First-principles data

Pu(OH)2Br (P21/m)
functional: r2SCAN
shortest O–H distance: 0.97 angstrom
shortest Pu–O distance: 2.40 angstrom
shortest H–Br distance: 2.64 angstrom

Zn3P2S8 (P-4n2, No. 118), N_S defect, Wyckoff 8i, x = 0.02, y = 0.75, z = 0.86, growth conditions giving the defect its lowest formation energy
functional: r2SCAN with HSE06 band edges
remark: further charges may be stable
midgap formation energy: 1.77 eV

ScRhGa (P-62m, No. 189)
functional: r2SCAN
wavelength of the reflectance dip: 610 nm
reflectivity at the dip wavelength: 41 %

CaCu5Ga2 (Immm)
functional: r2SCAN
principal component of the electric field gradient at the calcium site: -1.83 ×10²¹ V/m²
electric field gradient asymmetry η at the calcium nucleus: 0.28
magnitude of the Ca quadrupole coupling constant: 1.80 MHz
highest pure quadrupole resonance frequency of calcium: 0.383 MHz
principal component of the electric field gradient at the gallium site: -5.64 ×10²¹ V/m²
electric field gradient asymmetry η at the gallium nucleus: 0.80

Sr2Zn4InGe3 (P-4m2, No. 115)
functional: r2SCAN
reflectance at 450 nm: 54 %
reflectance at 550 nm: 47 %
reflectance at 633 nm: 49 %
reflectance at 650 nm: 49 %

powellite (CaMoO4), shear strain of +2.25% between the [110] and [001] directions
functional: HSE06
mean nearest-neighbour (NN) spacing: 1.876 angstrom
d_min(Mo–first shell): 1.763 angstrom
longest center-to-vertex distance in the Mo coordination polyhedron: 1.767 angstrom

B1 CaO(110), top layer half a layer of CaO, then CaO
functional: r2SCAN
specific surface energy: 1.27 J/m²
measured: CaO (Fm-3m): mean surface energy = 1.31 J/m² (298 K, surface enthalpy)

single-layer GaS on a W(100) electrode
functional: r2SCAN+rVV10
remark: the sheet didn't stay whole
unrelaxed interfacial cleavage energy: 4.643 J/m²
interfacial separation d_int: 1.845 angstrom
contact work function: 4.219 eV
sheet-induced vacuum level shift: 0.915 eV

PtGe2 (Pnnm, No. 58)
functional: r2SCAN
shear modulus: 61.7 GPa
elastic modulus (E): 159 GPa
Poisson's ratio: 0.29
crystal density: 10.6 g/cm³
modulus of hydrostatic compression: 119 GPa
universal anisotropy index A^U: 1.0

Pb2TiVO6 (Pmm2, No. 25)
functional: r2SCAN+DMFT at 600 K with no U on the anions, paramagnetic, at long wavelengths
n(ω→0) from DMFT: 2.58

YbPd(110) on top of Au(110)
functional: r2SCAN+rVV10
W_sep: 2.65 J/m²
shortest film–substrate distance: 2.79 angstrom
ΔΦ (YbPd relative to Au): -1.77 eV

CdZnTe2(10-10) (P3m1, No. 156), top layer ZnTe, then CdTe, from the bulk band edges
functional: r2SCAN+rVV10
VBM depth below vacuum: 5.42 eV

MnHP2O7 (P21/c, No. 14)
functional: r2SCAN+U
splitting between the top valence band and the next same-spin band: 0.00 eV

K2InVCl6 (P-1, No. 2)
functional: HSE06
calculated bandgap energy: 1.71 eV

Li2O2 (P42/mnm)
functional: r2SCAN
nearest-neighbour O–O distance: 1.51 angstrom
shortest Li–O distance: 1.91 angstrom

Cs2O8IBr (I-4m2, No. 119)
functional: r2SCAN
lowest zone-center optical phonon frequency (negative if imaginary): -41.65 cm-1
ε∞ (isotropic average): 2.457
long-wavelength refractive index n∞ averaged over polarisation directions: 1.567
birefringence Δn (ne − no): -0.008